First-principles data

r2SCAN+rVV10 gives K2PbNpCl8 [P2/m] a μ_Np of 2.91 Bohr magnetons.